First-principles data

Q: What does r2SCAN+U give for orthorhombic K₂NiF₅ (Pnma, #62)?
A: The conventional cell volume is 449.6 Å³ and the number of atoms in the cell is 32.

Task: estimate the r2SCAN+SOC result for YHfTiIr2 (F222).
Answer: conventional cell volume (20 atoms) 408.4 Å³